{"formula": "Sr2TiO9P2", "sg": "No. 9", "xc": "DFT-r2SCAN", "C_v(50 K) [J/(mol K)]": 39, "C_v(100 K) [J/(mol K)]": 105, "C_v(200 K) [J/(mol K)]": 190, "C_v(298 K) [J/(mol K)]": 239, "C_v(600 K) [J/(mol K)]": 308, "C_v(1000 K) [J/(mol K)]": 332}
{"formula": "CdHo2S4 spinel", "xc": "r²SCAN+rVV10", "C_v(50 K) [J/(mol K)]": 50.4, "C_v(100 K) [J/(mol K)]": 102.9, "C_v(200 K) [J/(mol K)]": 148.4, "C_v(298 K) [J/(mol K)]": 161.7, "C_v(600 K) [J/(mol K)]": 171.5, "C_v(1000 K) [J/(mol K)]": 173.6}
{"formula": "In3AgP2Se2", "sg": "No. 115", "xc": "r²SCAN+rVV10", "C_v(50 K) [J/(mol K)]": 75.2, "C_v(100 K) [J/(mol K)]": 128.0, "C_v(200 K) [J/(mol K)]": 172.0, "C_v(298 K) [J/(mol K)]": 186.4, "C_v(600 K) [J/(mol K)]": 196.0, "C_v(1000 K) [J/(mol K)]": 198.4}
{"formula": "marcasite-type RuSb2", "sg": "Pnnm", "xc": "DFT-r2SCAN", "C_v(50 K) [J/(mol K)]": 19.5, "C_v(100 K) [J/(mol K)]": 48.0, "C_v(200 K) [J/(mol K)]": 66.3, "C_v(298 K) [J/(mol K)]": 70.8, "C_v(600 K) [J/(mol K)]": 73.8, "C_v(1000 K) [J/(mol K)]": 74.4}